Simulation summary

formula & symmetry & case & theory & remark & result \\
\hline
amorphous Ta64Si30Te6 oxide & - & - & r2SCAN+rVV10 & a learned potential made the glass & harmonic phonon specific heat at 500 K 0.417 J/(g K); harmonic phonon specific heat at 600 K 0.436 J/(g K) \\
SnPd$_{14}$Cr & P4/mmm & - & r2SCAN meta-GGA & metallic, and in good metals electrons carry most of the heat & bulk/shear modulus ratio 3.74; longitudinal elastic wave velocity (v$_{l}$) 4.59 km s⁻¹; transverse wave speed c$_{T}$ 2.04 km s⁻¹; average speed of sound 2.30 km s⁻¹; Debye temperature (Θ$_{D}$) 276 K; minimum lattice thermal conductivity 0.79 W m-1 K-1 \\
SnZn$_{4}$Si$_{3}$P$_{8}$ & C2 & - & GGA-PBEsol & - & volume per atom 19.6 A^3/atom \\
(101) As$_{2}$TeSe$_{2}$ surface & C2/m & - & r2SCAN+rVV10 & - & surface energy per unit area 0.24 J/m^2 \\
Ga$_{2}$Zn$_{4}$Mg & P-1 & - & r2SCAN meta-GGA & - & stiffness matrix element C$_{44}$ 37.0 GPa; stiffness matrix element C$_{55}$ 14.3 GPa; stiffness matrix element C$_{66}$ 11.4 GPa; stiffness matrix element C$_{14}$ -5.1 GPa; stiffness matrix element C$_{15}$ 3.7 GPa; stiffness matrix element C$_{16}$ 3.0 GPa \\
2H-MoS$_{2}$ & P6$_{3}$/mmc & Pd on the Mo site ($\mathrm{Pd_{Mo}}$), at the chemical potential limit most favorable to the defect & r2SCAN+rVV10 with HSE06 band edges & - & midgap formation energy 3.18 eV \\
Hg$_{2}$TeO$_{3}$ & Pma2 & - & HSE06 hybrid DFT & - & theoretical smallest direct gap 3.12 eV; bandgap calculated with spin–orbit coupling (SOC) 2.94 eV; theoretical lowest direct bandgap including spin-orbit interaction 3.06 eV \\
Ag$_{2}$Pd$_{3}$Sb & Cmmm & - & mBEEF & doubtful: it includes the strain energy of another functional's geometry & E$_{f}$ -0.28 eV atom⁻¹ \\
amorphous Sn–Ge–As–Te (6 at.% Sn, 30 at.% Ge, 5 at.% As and 59 at.% Te) & - & - & r2SCAN+rVV10 & a learned potential made the glass & mass density 5.497 g/cc; E-modulus 24.631 GPa; mean coordination number 2.795; average nearest-neighbor bond length 2.718 Å; formation energy 0.028 eV atom⁻¹ \\
ZrHf$_{36}$Si$_{17}$C$_{18}$ & P-6m2 & - & r2SCAN meta-GGA & - & compression modulus 166 GPa \\
Ru$_{2}$CaSi$_{2}$ & I4/mmm & - & r2SCAN meta-GGA & - & unscreened Drude plasma energy 3.01 eV; minimum Drude plasma frequency over polarization directions 2.04 eV; ħω of the lowest plasmon 19.56 eV; solar absorptance of an opaque sample 48 %; visible transmittance T$_{vis}$ at a film thickness of 10 nm 31 %; spectral width of the indefinite-permittivity range 0.00 eV \\
Pb$_{2}$AsF$_{10}$H & P-1 & - & r2SCAN+rVV10 shifted to the HSE06 gap & - & lowest photon energy with direct absorption coefficient α$_{dir}$ ≥ 1 μm⁻¹ 6.32 eV; theoretical absorption edge offset above E$_{g}$ 0.20 eV; lowest photon energy with direct absorption coefficient α$_{dir}$ ≥ 10 μm⁻¹ 6.42 eV; direct-transition absorption coefficient α(589 nm) 0.00 per μm; maximum theoretical PV efficiency for a 0.5-micrometer-thick absorber (direct absorption only) 0.0 % \\
Ca₃Y₃MnS₈ & R3̄m & - & r2SCAN meta-GGA & metallic, and in good metals electrons carry most of the heat & bulk/shear modulus ratio 1.59; longitudinal elastic wave velocity (v$_{l}$) 6.11 km s⁻¹; transverse wave speed c$_{T}$ 3.58 km s⁻¹; average speed of sound 3.97 km s⁻¹; Debye temperature (Θ$_{D}$) 415 K; minimum lattice thermal conductivity 0.91 W m-1 K-1 \\
Ni2Pd4Ag & I4/mmm & - & r2SCAN meta-GGA & - & theoretical band gap 0.00 eV \\
fcc Ni & - & $\mathrm{V_{Ni}}$ migration, path: the easiest & r2SCAN on a learned potential's paths & - & diffusion barrier 1.15 eV \\
NiV$_{3}$Y$_{2}$ & C2 & nonmagnetic calculation & r2SCAN meta-GGA & - & E$_{f}$ 0.18 eV atom⁻¹ \\
MgGeN$_{2}$ & I-42d & at a temperature of 300 K & r2SCAN meta-GGA & - & cubic anharmonic force as a percentage of the harmonic force at classical thermal displacements 14; Γ$_{4ph}$ as a percentage of Γ$_{total}$ for heat-carrying phonons 2; coherence contribution to lattice thermal conductivity in percent 1 \\
La$_{4}$O$_{4}$BrCl$_{3}$ & P4mm & - & r2SCAN meta-GGA & - & E$_{f}$ -3.45 eV atom⁻¹ \\
(001) Ag$_{2}$ThNa$_{2}$Se$_{4}$ surface & C2/m & slab thickness = 20.8 Å & vdW-DF2 & - & surface ionization energy 4.31 eV \\
sarcopside-type Fe$_{3}$P$_{2}$O$_{8}$ & - & - & the RPA on the spins' coupling (on r2SCAN+U's orbitals) & - & RPA energy gain of ferromagnetic over antiparallel alignment -7 meV per magnetic atom \\
Ir$_{4}$P$_{4}$TeSe$_{3}$ & R3 & - & GGA-PBEsol & - & lowest optical phonon frequency at Γ (imaginary shown as negative) 120.1 cm⁻¹; orientationally averaged electronic relative permittivity ε$_{r}$,∞ 16.73; n$_{avg}$ (long-wavelength limit, mean over directions) 4.090 \\
Ir$_{2}$La$_{3}$ & R-3c & - & r2SCAN meta-GGA & - & D(E$_{F}$) with spin-orbit interaction 0.44 per eV per atom; E$_{coh}$ with spin-orbit coupling 5.55 eV atom⁻¹ \\
ZnHgCd$_{2}$S$_{4}$ & R3m & - & GGA-PBEsol & - & θ$_{D}$^el 219.6 K \\
Ru$_{3}$FeTi$_{4}$ & Pmmm & - & r2SCAN meta-GGA & - & electronic DOS at the Fermi energy 0.25 per eV per atom \\